Simulation summary

HSE06 run on Tl2CdTiO4 [I-4] finished: conventional cell volume = 300.0 Å³, number of formula units Z = 2, volume per atom = 18.75 Å³
rVV10 run on PdNb2Te6 [C2/m] finished: volume of the unit cell = 508.2 Å³, number of atoms in the cell = 18
HSEsol+SOC run on Y2Ni2Te [P-6m2] finished: conventional cell volume (5 atoms) = 107.7 Å³
r²SCAN run on V3C2 [Cmcm] finished: conventional cell volume (Z = 4) = 194.0 Å³
revTPSS run on chalcopyrite silver gallium sulfide finished: volume of the unit cell = 346.9 Å³, number of formula units Z = 4
GFN1-xTB (tight binding) run on Ti3VC3N [Cm] finished: cell volume (Z = 2) = 146.0 Å³
LDA run on nickel diarsenide [Fm-3m] finished: cell volume V = 192.2 Å³, number of formula units Z = 4
HISS run on Nb8Re [I4/mmm] finished: volume of the unit cell (18 atoms) = 313.4 Å³, volume per atom = 17.41 Å³
PBEsol run on Mg2STe [P3m1] finished: cell volume = 110.0 Å³, number of formula units Z = 1
LDA run on CdHgZn2Se3S [Pm] finished: unit cell volume = 190.6 Å³, number of formula units Z = 1
HSE06 run on Cd2Sn2NAs3 [C2] finished: unit-cell volume (16 atoms) = 390.4 Å³
r2SCAN+U run on SrMnF6 [R-3] finished: conventional cell volume (hexagonal axes) = 348.2 Å³, number of atoms in the cell = 24
PBEsol run on CsRbPdSe2 [Imm2] finished: cell volume V (10 atoms) = 300.1 Å³
BEEF-vdW run on GdFe3(BO3)4 [R32] finished: volume of the unit cell (hexagonal axes, 60 atoms) = 625.8 Å³
r2SCAN+D3(BJ)-ATM run on MgZnO2 [R-3m] finished: unit cell volume (hexagonal axes) = 226.4 Å³, number of formula units Z = 6
MACE-MPA-0+D3(BJ) (machine-learned potential) run on GaAl5P2As4 [Cm] finished: unit-cell volume (24 atoms) = 523.9 Å³
r2SCAN0 run on La5Ge3 [P63/mcm] finished: volume of the unit cell = 492.3 Å³, number of atoms in the cell = 16
r²SCAN run on YZr4N4 [C2/m] finished: volume of the unit cell = 251.8 Å³, number of atoms in the cell = 18
HSE06 run on Na2CdSiS4 [Pmn21] finished: unit cell volume (Z = 2) = 393.1 Å³, volume per atom = 24.57 Å³
r²SCAN run on LiTaSe3 [R-3c] finished: unit cell volume (hexagonal axes) = 673.9 Å³, number of formula units Z = 6
LDA run on Zr4CN3 [Cmmm] finished: unit cell volume = 189.8 Å³, number of atoms in the cell = 16, volume per atom = 11.86 Å³
r²SCAN run on beryllium sulfide [P63mc] finished: volume of the conventional unit cell (Z = 4) = 115.9 Å³, volume per atom = 14.49 Å³
PBEsol run on willemite-II silicon nitride [I-43d] finished: unit-cell volume (Z = 4) = 269.2 Å³
PBE0 run on Ra2LaOsO6 [Fm-3m] finished: unit-cell volume = 646.0 Å³, number of atoms in the cell = 40
PET-OMat-S (machine-learned potential) run on CoPd3Ni8 [C2/m] finished: cell volume (Z = 2) = 288.3 Å³
r2SCAN+rVV10 run on VReO6 [C2] finished: conventional cell volume (32 atoms) = 526.7 Å³
PET-OMat-S (machine-learned potential) run on NiV2S4 [C2/m] finished: unit cell volume (14 atoms) = 206.3 Å³
r²SCAN run on TaZn2 [P63/mmc] finished: conventional cell volume (Z = 4) = 174.6 Å³
r²SCAN run on NaCrPu2N4 [Cmcm] finished: volume of the unit cell (Z = 4) = 490.6 Å³
Stillinger-Weber (force field) run on Cd2Hg2ZnS5 [Imm2] finished: volume of the conventional unit cell = 476.6 Å³, number of atoms in the cell = 20
r²SCAN run on Ta6PdTe [P21/m] finished: cell volume V (16 atoms) = 303.4 Å³
EAM (force field) run on Al5PtNi2 [I4/mmm] finished: volume of the unit cell = 234.2 Å³, number of atoms in the cell = 16